Simulation summary

| formula | symmetry | case | theory | remark | result |
|---|---|---|---|---|---|
| tantalum tetratelluride | P4/mcc | n-type conduction | HSE06+SOC | - | thermopower at 600 K for a doping level of 1e+18 cm⁻³ -8 μV K⁻¹; thermopower at 600 K for a doping level of 1e+19 cm⁻³ -8 μV K⁻¹; thermopower at 600 K for a doping level of 1e+20 cm⁻³ -8 μV K⁻¹; thermopower at 600 K for a doping level of 1e+21 cm⁻³ -6 μV K⁻¹ |
| CuInZrS3 (copper indium zirconium sulfide) | Cmcm | n-type conduction | HSE06+SOC | - | thermopower at 600 K for a doping level of 1e+18 cm⁻³ -679 μV K⁻¹; thermopower at 600 K for a doping level of 1e+19 cm⁻³ -481 μV K⁻¹; thermopower at 600 K for a doping level of 1e+20 cm⁻³ -285 μV K⁻¹; thermopower at 600 K for a doping level of 1e+21 cm⁻³ -102 μV K⁻¹ |
| half-Heusler TbNiSb | - | n-type conduction | r2SCAN+SOC | The undoped crystal's own electrons and holes change the coefficient by 10 μV/K or more up to 10¹⁹ per cm³ at 600 K and up to 10²⁰ at 900 K, and the second set's often at heavier doping and lower temperature too. Those values, of which some even have their sign reversed, hang on the gap, and on giving electrons and holes the same relaxation time. In the DFT code and without spin-orbit coupling, HSE06 gives these bands a gap of 0.47 eV | thermopower at 600 K for a doping level of 1e+18 cm⁻³ -47 μV K⁻¹; thermopower at 600 K for a doping level of 1e+19 cm⁻³ -415 μV K⁻¹; thermopower at 600 K for a doping level of 1e+20 cm⁻³ -293 μV K⁻¹; thermopower at 600 K for a doping level of 1e+21 cm⁻³ -112 μV K⁻¹ |
| half-Heusler HfRhSb | F-43m | n-type conduction | r2SCAN+SOC | The undoped crystal's own electrons and holes change the coefficient by 10 μV/K or more up to 10¹⁸ per cm³ at 900 K, and the second set's often at heavier doping and lower temperature too. Those values hang on the gap, and on giving electrons and holes the same relaxation time. HSE06 gives these bands a gap of 1.44 eV | thermopower at 600 K for a doping level of 1e+18 cm⁻³ -733 μV K⁻¹; thermopower at 600 K for a doping level of 1e+19 cm⁻³ -535 μV K⁻¹; thermopower at 600 K for a doping level of 1e+20 cm⁻³ -338 μV K⁻¹; thermopower at 600 K for a doping level of 1e+21 cm⁻³ -155 μV K⁻¹ |
| BaS4O13 | C2/c | n-type conduction | r2SCAN+SOC | - | thermopower at 600 K for a doping level of 1e+18 cm⁻³ -562 μV K⁻¹; thermopower at 600 K for a doping level of 1e+19 cm⁻³ -364 μV K⁻¹; thermopower at 600 K for a doping level of 1e+20 cm⁻³ -178 μV K⁻¹; thermopower at 600 K for a doping level of 1e+21 cm⁻³ -41 μV K⁻¹ |
| BaCaMgTe3 (barium calcium magnesium telluride) | Cmcm | holes | HSE06+SOC | - | thermopower at 600 K for a doping level of 1e+18 cm⁻³ 564 μV K⁻¹; thermopower at 600 K for a doping level of 1e+19 cm⁻³ 370 μV K⁻¹; thermopower at 600 K for a doping level of 1e+20 cm⁻³ 198 μV K⁻¹; thermopower at 600 K for a doping level of 1e+21 cm⁻³ 69 μV K⁻¹ |
| LaMg3As3 (lanthanum magnesium arsenide) | P6_3/mmc | n-type conduction | HSE06+SOC | - | thermopower at 600 K for a doping level of 1e+18 cm⁻³ -624 μV K⁻¹; thermopower at 600 K for a doping level of 1e+19 cm⁻³ -426 μV K⁻¹; thermopower at 600 K for a doping level of 1e+20 cm⁻³ -235 μV K⁻¹; thermopower at 600 K for a doping level of 1e+21 cm⁻³ -75 μV K⁻¹ |
| BaLaCuTe2Se | Cmcm | electrons | r2SCAN+SOC | The undoped crystal's own electrons and holes change the coefficient by 10 μV/K or more up to 10¹⁸ per cm³ at 900 K, and the second set's often at heavier doping and lower temperature too. Those values hang on the gap, and on giving electrons and holes the same relaxation time. r2SCAN usually makes a gap too narrow. HSE06 gives these bands a gap of 1.22 eV | thermopower at 600 K for a doping level of 1e+18 cm⁻³ -512 μV K⁻¹; thermopower at 600 K for a doping level of 1e+19 cm⁻³ -316 μV K⁻¹; thermopower at 600 K for a doping level of 1e+20 cm⁻³ -138 μV K⁻¹ |